DFT (r2SCAN) gives Ni4Cu2Si7 (space group C2/m) an unscreened plasma frequency of 4.14 eV, a Fermi velocity vF (rms) of 7.53 ×10⁵ m/s, an interconnect figure of merit ρλ of 22.9 ×10⁻¹⁶ Ω m², a ħω_p,min of 2.44 eV, a ħω_p (max) of 5.91 eV and a ρλ product along the best axis of 11.6 ×10⁻¹⁶ Ω m². DFT (r2SCAN) gives Pt6Sn2B (space group C2/m) an unscreened plasma frequency of 3.97 eV, a Fermi velocity vF (rms) of 5.98 ×10⁵ m/s, an interconnect figure of merit ρλ of 19.7 ×10⁻¹⁶ Ω m², a ħω_p,min of 3.07 eV, a ħω_p (max) of 5.23 eV and a ρλ product along the best axis of 12.7 ×10⁻¹⁶ Ω m². DFT (r2SCAN) gives Ti5Nb (space group Cmmm) an unscreened plasma frequency of 2.70 eV, a Fermi velocity vF (rms) of 1.94 ×10⁵ m/s, an interconnect figure of merit ρλ of 14.7 ×10⁻¹⁶ Ω m², a ħω_p,min of 2.41 eV, a ħω_p (max) of 3.16 eV and a ρλ product along the best axis of 11.1 ×10⁻¹⁶ Ω m². DFT (r2SCAN) predicts that Ti3CO (space group C2/c) has an unscreened plasma frequency of 2.06 eV, a Fermi velocity vF (rms) of 1.78 ×10⁵ m/s, an interconnect figure of merit ρλ of 22.4 ×10⁻¹⁶ Ω m², a ħω_p,min of 1.77 eV, a ħω_p (max) of 2.27 eV and a ρλ product along the best axis of 19.4 ×10⁻¹⁶ Ω m². DFT (r2SCAN) predicts that Ti2Mn2C3 (space group C2/m) has an unscreened plasma frequency of 0.82 eV, a Fermi velocity vF (rms) of 2.21 ×10⁵ m/s, an interconnect figure of merit ρλ of 177 ×10⁻¹⁶ Ω m², a ħω_p,min of 0.63 eV, a ħω_p (max) of 0.95 eV and a ρλ product along the best axis of 135 ×10⁻¹⁶ Ω m². DFT (r2SCAN) gives Ho3Pd4Ge4 (space group Immm) an unscreened plasma frequency of 3.04 eV, a Fermi velocity vF (rms) of 3.31 ×10⁵ m/s, an interconnect figure of merit ρλ of 20.6 ×10⁻¹⁶ Ω m², a ħω_p,min of 2.65 eV, a ħω_p (max) of 3.55 eV and a ρλ product along the best axis of 16.7 ×10⁻¹⁶ Ω m². DFT (r2SCAN) predicts that RhGaAl4 (space group I41/amd) has an unscreened plasma frequency of 5.54 eV, a Fermi velocity vF (rms) of 8.37 ×10⁵ m/s, an interconnect figure of merit ρλ of 14.5 ×10⁻¹⁶ Ω m², a ħω_p,min of 5.44 eV, a ħω_p (max) of 5.74 eV and a ρλ product along the best axis of 13.8 ×10⁻¹⁶ Ω m². DFT (r2SCAN) predicts that Sr3Ag3Sn (space group C2/m) has an unscreened plasma frequency of 2.57 eV, a Fermi velocity vF (rms) of 4.28 ×10⁵ m/s, an interconnect figure of merit ρλ of 34.3 ×10⁻¹⁶ Ω m², a ħω_p,min of 1.36 eV, a ħω_p (max) of 3.20 eV and a ρλ product along the best axis of 22.5 ×10⁻¹⁶ Ω m². DFT (r2SCAN) predicts that Sc2NiCuC (space group P4/mmm) has an unscreened plasma frequency of 4.42 eV, a Fermi velocity vF (rms) of 4.23 ×10⁵ m/s, an interconnect figure of merit ρλ of 11.5 ×10⁻¹⁶ Ω m², a ħω_p,min of 4.03 eV, a ħω_p (max) of 5.11 eV and a ρλ product along the best axis of 8.95 ×10⁻¹⁶ Ω m². DFT (r2SCAN) gives RbCoNp2S4 (space group Cmcm) an unscreened plasma frequency of 1.15 eV, a Fermi velocity vF (rms) of 2.48 ×10⁵ m/s, an interconnect figure of merit ρλ of 101 ×10⁻¹⁶ Ω m², a ħω_p,min of 0.36 eV, a ħω_p (max) of 1.83 eV and a ρλ product along the best axis of 40.4 ×10⁻¹⁶ Ω m². DFT (r2SCAN) gives Ta3RuAl2C (space group Fd-3m) an unscreened plasma frequency of 2.46 eV, a Fermi velocity vF (rms) of 3.29 ×10⁵ m/s and an interconnect figure of merit ρλ of 29.7 ×10⁻¹⁶ Ω m². DFT (r2SCAN) predicts that Mg4Ga (space group Imma) has an unscreened plasma frequency of 6.26 eV, a Fermi velocity vF (rms) of 9.28 ×10⁵ m/s, an interconnect figure of merit ρλ of 12.2 ×10⁻¹⁶ Ω m², a ħω_p,min of 5.88 eV, a ħω_p (max) of 6.62 eV and a ρλ product along the best axis of 11.3 ×10⁻¹⁶ Ω m². DFT (r2SCAN) gives Cs4AgAuF (space group P21/m) an unscreened plasma frequency of 1.62 eV, a Fermi velocity vF (rms) of 2.68 ×10⁵ m/s, an interconnect figure of merit ρλ of 52.7 ×10⁻¹⁶ Ω m², a ħω_p,min of 1.43 eV, a ħω_p (max) of 1.84 eV and a ρλ product along the best axis of 40.2 ×10⁻¹⁶ Ω m². DFT (r2SCAN) predicts that Sn3P4 (space group C2/m) has an unscreened plasma frequency of 4.80 eV, a Fermi velocity vF (rms) of 8.82 ×10⁵ m/s, an interconnect figure of merit ρλ of 20.2 ×10⁻¹⁶ Ω m², a ħω_p,min of 2.00 eV, a ħω_p (max) of 6.26 eV and a ρλ product along the best axis of 12.0 ×10⁻¹⁶ Ω m². DFT (r2SCAN) predicts that Sr2CaAu (space group Cmcm) has an unscreened plasma frequency of 3.10 eV, a Fermi velocity vF (rms) of 3.73 ×10⁵ m/s, an interconnect figure of merit ρλ of 21.4 ×10⁻¹⁶ Ω m², a ħω_p,min of 2.40 eV, a ħω_p (max) of 3.61 eV and a ρλ product along the best axis of 17.1 ×10⁻¹⁶ Ω m². DFT (r2SCAN) gives MgTa2Pd9 (space group I4/mmm) an unscreened plasma frequency of 3.35 eV, a Fermi velocity vF (rms) of 5.22 ×10⁵ m/s, an interconnect figure of merit ρλ of 23.9 ×10⁻¹⁶ Ω m², a ħω_p,min of 2.73 eV, a ħω_p (max) of 3.62 eV and a ρλ product along the best axis of 20.0 ×10⁻¹⁶ Ω m². DFT (r2SCAN) predicts that ZrPdCu (space group I4mm) has an unscreened plasma frequency of 4.25 eV, a Fermi velocity vF (rms) of 5.05 ×10⁵ m/s, an interconnect figure of merit ρλ of 14.5 ×10⁻¹⁶ Ω m², a ħω_p,min of 3.77 eV, a ħω_p (max) of 4.48 eV and a ρλ product along the best axis of 13.3 ×10⁻¹⁶ Ω m². r2SCAN+rVV10 predicts that Y6SnSb2Te3 (space group C2/m) has an unscreened plasma frequency of 3.84 eV, a Fermi velocity vF (rms) of 7.50 ×10⁵ m/s, an interconnect figure of merit ρλ of 25.5 ×10⁻¹⁶ Ω m², a ħω_p,min of 3.67 eV, a ħω_p (max) of 3.95 eV and a ρλ product along the best axis of 24.2 ×10⁻¹⁶ Ω m². DFT (r2SCAN) predicts that Y2CuAg (space group P4/mmm) has an unscreened plasma frequency of 4.71 eV, a Fermi velocity vF (rms) of 5.86 ×10⁵ m/s, an interconnect figure of merit ρλ of 13.2 ×10⁻¹⁶ Ω m², a ħω_p,min of 4.48 eV, a ħω_p (max) of 4.82 eV and a ρλ product along the best axis of 12.4 ×10⁻¹⁶ Ω m². DFT (r2SCAN) predicts that Zr3PdC (space group Cmcm) has an unscreened plasma frequency of 2.71 eV, a Fermi velocity vF (rms) of 3.19 ×10⁵ m/s, an interconnect figure of merit ρλ of 22.9 ×10⁻¹⁶ Ω m², a ħω_p,min of 2.19 eV, a ħω_p (max) of 3.28 eV and a ρλ product along the best axis of 16.2 ×10⁻¹⁶ Ω m². DFT (r2SCAN) gives Li4MgPt2Zn (space group P-4m2) an unscreened plasma frequency of 5.18 eV, a Fermi velocity vF (rms) of 7.45 ×10⁵ m/s, an interconnect figure of merit ρλ of 14.9 ×10⁻¹⁶ Ω m², a ħω_p,min of 4.90 eV, a ħω_p (max) of 5.31 eV and a ρλ product along the best axis of 14.2 ×10⁻¹⁶ Ω m². r2SCAN+rVV10 predicts that Fr2Cu2Cl5 (space group Imma) has an unscreened plasma frequency of 1.38 eV, a Fermi velocity vF (rms) of 2.89 ×10⁵ m/s, an interconnect figure of merit ρλ of 95.4 ×10⁻¹⁶ Ω m², a ħω_p,min of 0.10 eV, a ħω_p (max) of 1.70 eV and a ρλ product along the best axis of 51.8 ×10⁻¹⁶ Ω m². DFT (r2SCAN) gives ScZrIrZn (space group F-43m) an unscreened plasma frequency of 2.83 eV, a Fermi velocity vF (rms) of 3.73 ×10⁵ m/s and an interconnect figure of merit ρλ of 24.5 ×10⁻¹⁶ Ω m². DFT (r2SCAN) predicts that La2Pt5Ga4 (space group Fmmm) has an unscreened plasma frequency of 3.51 eV, a Fermi velocity vF (rms) of 4.59 ×10⁵ m/s, an interconnect figure of merit ρλ of 19.5 ×10⁻¹⁶ Ω m², a ħω_p,min of 2.50 eV, a ħω_p (max) of 4.84 eV and a ρλ product along the best axis of 11.0 ×10⁻¹⁶ Ω m². DFT (r2SCAN) gives fct FePt an unscreened plasma frequency of 6.93 eV, a Fermi velocity vF (rms) of 6.39 ×10⁵ m/s, an interconnect figure of merit ρλ of 7.81 ×10⁻¹⁶ Ω m², a ħω_p,min of 6.76 eV, a ħω_p (max) of 7.02 eV and a ρλ product along the best axis of 7.10 ×10⁻¹⁶ Ω m². DFT (r2SCAN) gives ZrTi4In3 (space group P4/mmm) an unscreened plasma frequency of 2.17 eV, a Fermi velocity vF (rms) of 2.24 ×10⁵ m/s, an interconnect figure of merit ρλ of 24.5 ×10⁻¹⁶ Ω m², a ħω_p,min of 1.14 eV, a ħω_p (max) of 2.54 eV and a ρλ product along the best axis of 18.1 ×10⁻¹⁶ Ω m². DFT (r2SCAN) predicts that CuAu2Zn (space group P4/mmm) has an unscreened plasma frequency of 8.39 eV, a Fermi velocity vF (rms) of 11.9 ×10⁵ m/s, an interconnect figure of merit ρλ of 8.57 ×10⁻¹⁶ Ω m², a ħω_p,min of 7.48 eV, a ħω_p (max) of 8.81 eV and a ρλ product along the best axis of 7.94 ×10⁻¹⁶ Ω m². DFT (r2SCAN) predicts that Y2Rh5Al2Sn (space group P4/mbm) has an unscreened plasma frequency of 2.63 eV, a Fermi velocity vF (rms) of 5.56 ×10⁵ m/s, an interconnect figure of merit ρλ of 41.3 ×10⁻¹⁶ Ω m², a ħω_p,min of 1.20 eV, a ħω_p (max) of 4.22 eV and a ρλ product along the best axis of 16.6 ×10⁻¹⁶ Ω m². DFT (r2SCAN) predicts that YRh3Ge2 (space group Imma) has an unscreened plasma frequency of 2.40 eV, a Fermi velocity vF (rms) of 5.09 ×10⁵ m/s, an interconnect figure of merit ρλ of 47.4 ×10⁻¹⁶ Ω m², a ħω_p,min of 1.50 eV, a ħω_p (max) of 3.45 eV and a ρλ product along the best axis of 27.1 ×10⁻¹⁶ Ω m². DFT (r2SCAN) gives Mg2Rh5SiB2 (space group P4/mbm) an unscreened plasma frequency of 2.94 eV, a Fermi velocity vF (rms) of 4.86 ×10⁵ m/s, an interconnect figure of merit ρλ of 29.9 ×10⁻¹⁶ Ω m², a ħω_p,min of 2.60 eV, a ħω_p (max) of 3.52 eV and a ρλ product along the best axis of 21.8 ×10⁻¹⁶ Ω m². DFT (r2SCAN) gives SmPt4In (space group F-43m) an unscreened plasma frequency of 3.58 eV, a Fermi velocity vF (rms) of 4.02 ×10⁵ m/s and an interconnect figure of merit ρλ of 16.2 ×10⁻¹⁶ Ω m². DFT (r2SCAN) gives MoNiB (space group P21/m) an unscreened plasma frequency of 2.25 eV, a Fermi velocity vF (rms) of 1.83 ×10⁵ m/s, an interconnect figure of merit ρλ of 19.2 ×10⁻¹⁶ Ω m², a ħω_p,min of 2.03 eV, a ħω_p (max) of 2.36 eV and a ρλ product along the best axis of 17.3 ×10⁻¹⁶ Ω m².